DFT results

Within r2SCAN, Ag$_{3}$CrO$_{6}$ (No. 36) is found to have a main component V$_{zz}$ of the EFG tensor at Cr of 0.52 ×10²¹ V/m², a η$_{Q}$(Cr) of 0.89, an absolute value of eQV_zz/h at the chromium nucleus of 1.88 MHz and a Cr NQR frequency ν$_{NQR}$ (highest line) of 1.05 MHz. ordered YbIn$_{1.5}$Ga$_{0.5}$ (No. 156) was studied in r2SCAN, where its main component V$_{zz}$ of the EFG tensor at Ga equals 1.91 ×10²¹ V/m², its η$_{Q}$(Ga) equals 0.00, its absolute value of eQV_zz/h at the gallium nucleus equals 7.88 MHz and its Ga NQR frequency ν$_{NQR}$ (highest line) equals 3.94 MHz. Within r2SCAN, Ba2Au2In (P4/mbm) is found to have a main component V$_{zz}$ of the EFG tensor at Ba of -4.41 ×10²¹ V/m², an absolute value of eQV_zz/h at the barium nucleus of 25.2 MHz, a Ba NQR frequency ν$_{NQR}$ (highest line) of 12.6 MHz, a main component V$_{zz}$ of the EFG tensor at In of 1.91 ×10²¹ V/m² and a η$_{Q}$(In) of 0.00. Within r2SCAN, MnPd$_{2}$Au$_{2}$ (No. 12) is found to have a main component V$_{zz}$ of the EFG tensor at Mn of -0.49 ×10²¹ V/m², a η$_{Q}$(Mn) of 0.21, an absolute value of eQV_zz/h at the manganese nucleus of 3.91 MHz and a Mn NQR frequency ν$_{NQR}$ (highest line) of 1.16 MHz.